Computed values

At the PET-OMAD-S (machine-learned potential) level, Sn₃As₂SeS₅ [P1] shows a unit cell volume (Z = 1) of 273.7 Å³ and a volume per atom of 24.88 Å³.